* Cs2Pm2US6 (C2/m): r2SCAN+rVV10 number of electrons in occupied 5p states per Cs atom 6.0, VBM-referenced center of mass of the occupied Cs 5p partial DOS -8.87 eV, number of electrons in occupied 5d states per Pm atom 1.8, number of electrons in occupied 6d states per U atom 2.3, number of electrons in occupied 5f states per U atom 2.9, VBM-referenced center of mass of the occupied U 5f partial DOS -0.72 eV
* ordered Ta0.75Nb0.25V2 (P3m1): DFT-r2SCAN number of electrons in occupied 5d states per Ta atom 4.0, band center ε_5d − E_F of occupied Ta states -1.52 eV, number of electrons in occupied 4d states per Nb atom 4.3, band center ε_4d − E_F of occupied Nb states -1.52 eV, number of electrons in occupied 3d states per V atom 4.0, band center ε_3d − E_F of occupied V states -1.28 eV
* Na3Bi2MnS6 (C2/m): DFT-r2SCAN number of electrons in occupied 6s states per Bi atom 2.0, VBM-referenced center of mass of the occupied Bi 6s partial DOS -9.99 eV, number of electrons in occupied 6p states per Bi atom 2.1, number of electrons in occupied 3d states per Mn atom 5.2, VBM-referenced center of mass of the occupied Mn 3d partial DOS -3.23 eV, number of electrons in occupied 3p states per S atom 4.9
* CsCd4Sb3 (P4/mmm): r2SCAN+rVV10 number of electrons in occupied 5p states per Cs atom 6.0, band center ε_5p − E_F of occupied Cs states -9.50 eV, number of electrons in occupied 4d states per Cd atom 10, band center ε_4d − E_F of occupied Cd states -9.23 eV, number of electrons in occupied 5s states per Sb atom 1.8, band center ε_5s − E_F of occupied Sb states -9.22 eV
* VCrRhIr (Pmmm): DFT-r2SCAN number of electrons in occupied 5d states per Ir atom 7.9, band center ε_5d − E_F of occupied Ir states -3.52 eV
* CsLiFe2Br8 (C2/m): r2SCAN+U+rVV10 number of electrons in occupied 5p states per Cs atom 6.0, VBM-referenced center of mass of the occupied Cs 5p partial DOS -6.75 eV, number of electrons in occupied 3d states per Fe atom 5.9, VBM-referenced center of mass of the occupied Fe 3d partial DOS -5.52 eV, number of electrons in occupied 4p states per Br atom 5.5, VBM-referenced center of mass of the occupied Br 4p partial DOS -1.46 eV
* langasite-type Sr3Fe3SbSi2O14: r2SCAN+U number of electrons in occupied 3d states per Fe atom 5.7, VBM-referenced center of mass of the occupied Fe 3d partial DOS -5.14 eV, number of electrons in occupied 5s states per Sb atom 0.7, VBM-referenced center of mass of the occupied Sb 5s partial DOS -7.66 eV, number of electrons in occupied 5p states per Sb atom 1.0, VBM-referenced center of mass of the occupied Sb 5p partial DOS -4.34 eV
* Ni9O10 (P-1): r2SCAN+U number of electrons in occupied 3d states per Ni atom 8.2, VBM-referenced center of mass of the occupied Ni 3d partial DOS -2.91 eV, number of electrons in occupied 2p states per O atom 5.2, VBM-referenced center of mass of the occupied O 2p partial DOS -3.43 eV
* KTl2SbF6 (P21/c): DFT-r2SCAN number of electrons in occupied 3p states per K atom 6.0, VBM-referenced center of mass of the occupied K 3p partial DOS -11.99 eV, number of electrons in occupied 6s states per Tl atom 1.9, VBM-referenced center of mass of the occupied Tl 6s partial DOS -3.49 eV, number of electrons in occupied 6p states per Tl atom 0.4, VBM-referenced center of mass of the occupied Tl 6p partial DOS -3.92 eV
* Ho6Cu16Al7 (Fm-3m): DFT-r2SCAN number of electrons in occupied 5d states per Ho atom 2.3, band center ε_5d − E_F of occupied Ho states -2.16 eV, number of electrons in occupied 3d states per Cu atom 9.7, band center ε_3d − E_F of occupied Cu states -3.35 eV, number of electrons in occupied 3p states per Al atom 2.7, band center ε_3p − E_F of occupied Al states -2.97 eV
* Ca2Zn3Ga5 (Ibam): DFT-r2SCAN number of electrons in occupied 3d states per Zn atom 9.9, band center ε_3d − E_F of occupied Zn states -7.64 eV, number of electrons in occupied 4s states per Ga atom 1.3, band center ε_4s − E_F of occupied Ga states -6.48 eV, number of electrons in occupied 4p states per Ga atom 2.8, band center ε_4p − E_F of occupied Ga states -3.05 eV
* CuNiS2 (Cmc21): DFT-r2SCAN number of electrons in occupied 3d states per Cu atom 9.6, band center ε_3d − E_F of occupied Cu states -2.44 eV, number of electrons in occupied 3d states per Ni atom 8.6, band center ε_3d − E_F of occupied Ni states -2.50 eV, number of electrons in occupied 3p states per S atom 4.7, band center ε_3p − E_F of occupied S states -4.14 eV
* ordered Cu3Ge0.75Si0.25 (P4/mmm): DFT-r2SCAN number of electrons in occupied 3d states per Cu atom 9.7, band center ε_3d − E_F of occupied Cu states -3.50 eV, number of electrons in occupied 4s states per Ge atom 1.6, band center ε_4s − E_F of occupied Ge states -9.11 eV, number of electrons in occupied 4p states per Ge atom 3.4, band center ε_4p − E_F of occupied Ge states -4.30 eV
* Mn4Co8Ge3Si (R-3m): DFT-r2SCAN number of electrons in occupied 4p states per Ge atom 3.3, band center ε_4p − E_F of occupied Ge states -4.69 eV, number of electrons in occupied 3p states per Si atom 3.2, band center ε_3p − E_F of occupied Si states -4.67 eV
* Sn2O(SO4) (P-421c): DFT-r2SCAN number of electrons in occupied 5s states per Sn atom 1.7, VBM-referenced center of mass of the occupied Sn 5s partial DOS -3.38 eV, number of electrons in occupied 5p states per Sn atom 1.1, VBM-referenced center of mass of the occupied Sn 5p partial DOS -2.99 eV, number of electrons in occupied 3p states per S atom 1.2, VBM-referenced center of mass of the occupied S 3p partial DOS -7.16 eV
* HfZr2Ni4Bi4 (I-42m): DFT-r2SCAN number of electrons in occupied 5d states per Hf atom 3.1, VBM-referenced center of mass of the occupied Hf 5d partial DOS -2.21 eV, number of electrons in occupied 4d states per Zr atom 3.2, VBM-referenced center of mass of the occupied Zr 4d partial DOS -2.22 eV, number of electrons in occupied 3d states per Ni atom 8.9, VBM-referenced center of mass of the occupied Ni 3d partial DOS -1.89 eV